| crystal | space group | system | method | remark | result |
|---|---|---|---|---|---|
| KTbHgBr6 | #163 | - | HSE06 hybrid DFT | 4f levels left out | calculated band gap 3.46 eV |
| W2HfVS8 | #28 | 2 + 2 superlattice | r²SCAN+D3(BJ) | - | formation enthalpy -1.07 eV atom⁻¹ |
| La3In2 | Immm | - | r2SCAN meta-GGA | - | modulus of elasticity in shear 21.4 GPa; elastic modulus 55.1 GPa; Poisson ratio 0.29; theoretical density 6.67 g/cm3; K 39.4 GPa; universal elastic anisotropy index 1.4 |
| Ta3Ir4Ga | Pmmm | - | r2SCAN meta-GGA | - | ε_2 at 0.5 eV excluding the intraband (Drude) term 62; ε_2 at 0.75 eV excluding the intraband (Drude) term 33; ε_2 at 1 eV excluding the intraband (Drude) term 20; ε_2 at 1.25 eV excluding the intraband (Drude) term 15; ε_2 at 1.5 eV excluding the intraband (Drude) term 13; ε_2 at 2 eV excluding the intraband (Drude) term 20 |
| K2Ac2Hf3O10 | #139 | - | r2SCAN meta-GGA | - | electron density-of-states effective mass 1.0 m_0; effective density of states at the conduction band edge at 300 K 2.5e+19 cm⁻³; energy separation to the next conduction band 0.39 eV; hole effective mass 6.1 m_0; m*_DOS,h 9.7 m_0; effective valence band density of states (300 K) 7.6e+20 cm⁻³ |
| ZnSiSbP | #24 | - | AM05 | - | calculated band gap 0.42 eV |
| Cs2Fe2P3O8F7 | #41 | - | r²SCAN+U | - | P–O nearest-neighbor distance 1.48 angstrom; P–F nearest-neighbor distance 1.55 angstrom; Fe–F nearest-neighbor distance 1.87 angstrom; Cs–F nearest-neighbor distance 3.07 angstrom |
| Sc2RuNi | #123 | - | r2SCAN meta-GGA | - | lowest zone-center optical phonon frequency (negative if imaginary) 142.5 1/cm |
| MnFe11Ag4Pd2Ni2 | I4mm | - | GGA-PBEsol | - | theoretical density 9.293 g/cm3; average nearest-neighbor distance ⟨d_NN⟩ 2.520 angstrom; lattice parameter a 3.759 angstrom; unit cell dimension c 36.19 angstrom; average distance from the Ag site to its 12 nearest neighbors 2.730 angstrom |
| rock-salt CaS | Fm-3m | (210) surface, ending in half a plane of CaS over CaS, from the bulk band edges | r2SCAN meta-GGA | - | surface electron affinity (EA) 2.32 eV |
| ZnCrP2O7 | P-1 | - | r²SCAN+U | - | C44 39.4 GPa; C55 62.5 GPa; C66 73.3 GPa; C14 -0.6 GPa; C15 34.9 GPa; C16 -8.6 GPa |
| titanium trisulfide (TiS3) | #11 | H(i) | r²SCAN+rVV10 with HSE06 band edges | - | transition level ε(+/0) measured from the VBM 1.00 eV; donor ionization energy (+/0) 0.08 eV |
| AgZn2 | #12 | - | r2SCAN meta-GGA | metallic, and in good metals electrons carry most of the heat | B/G 2.76; longitudinal sound velocity 4.15 km/s; transverse speed of sound 2.05 km/s; average sound speed v_avg 2.30 km/s; Debye temperature 277 K; minimal lattice thermal conductivity (k_min) 0.75 W m⁻¹ K⁻¹ |
| Al2SnS4 | #66 | n-type carriers | r²SCAN + spin-orbit coupling | - | peak thermoelectric power factor per relaxation time at 300 K for a thermopower magnitude of 100 μV/K or more 5.3 ×10¹⁰ W/(m K² s) |
| Nb5GaSi2 | #140 | - | r2SCAN meta-GGA | - | unscreened plasma energy of the conduction electrons 2.69 eV; lowest bare plasma energy over all polarisations 2.55 eV; lowest bulk plasmon energy 20.08 eV; solar absorptivity of the opaque material 42 %; T_lum (film thickness 10 nm) 19 %; hyperbolic bandwidth 0.00 eV |
| Tl4La3YS8 | R-3m | - | r²SCAN+rVV10 | - | V/N 28.1 Å³ per atom |